Computed values

Sr2In (Pnma), spin-orbit: if heavy by r2SCAN with the coupling to phonons → γ (r2SCAN, with SOC correction if any) 8.57 mJ/(mol K²)